Calculated properties

## CaRuO4 (I41/a)
PBEsol results
remark: not the ground state
unit cell volume: 304.4 Å³
number of formula units Z: 4

## As4SeO (Pc)
LDA results
unit cell volume: 226.8 Å³
number of formula units Z: 2
volume per atom: 18.90 Å³

## SnPbSTe (P2/m)
LDA results
unit cell volume (Z = 2): 218.7 Å³
volume per atom: 27.33 Å³

## LuAgCs2F6 (Fm-3m)
r2SCAN results
unit cell volume: 767.2 Å³
number of formula units Z: 4

## Pt2Cr (Cmmm)
r2SCAN results
unit cell volume (Z = 4): 176.3 Å³

## AlCrMo4N2 (P-6m2)
PBEsol results
unit cell volume: 98.37 Å³
number of atoms in the cell: 8

## niobia (Nb2O5) (P2_1/m)
PET-OMAD-S+D3(BJ) (machine-learned potential) results
remark: doubtful: it relaxed to a cell whose proportions differ from the given one's by over 8%
unit cell volume: 164.2 Å³
number of atoms in the cell: 14

## PtPbF6 (R-3m)
PBEsol results
unit cell volume (hexagonal axes): 324.7 Å³
number of atoms in the cell: 24

## InNb2Ti2 (C2/m)
r2SCAN results
unit cell volume (10 atoms): 185.0 Å³

## AlGaNi2 (P4/mmm)
MACE-MPA-0 (machine-learned potential) results
unit cell volume: 48.77 Å³
number of formula units Z: 1

## Sn3Pt2Te10 (P-3m1)
rev-vdW-DF2 results
unit cell volume: 427.4 Å³
number of formula units Z: 1

## Ag2TeSe2 (C2/m)
r2SCAN+rVV10 results
unit cell volume (10 atoms): 239.7 Å³

## La2Y2PSbBi2 (P2/m)
r2SCAN results
unit cell volume: 252.4 Å³
number of formula units Z: 1

## B3 zinc(II) oxide
PBE+D3(BJ) results
unit cell volume: 96.45 Å³
number of formula units Z: 4

## MgSc2C (R-3m)
r2SCAN results
unit cell volume (hexagonal axes): 231.4 Å³
number of atoms in the cell: 12

## In2TeSeH2 (P-6m2)
r2SCAN results
unit cell volume (6 atoms): 109.4 Å³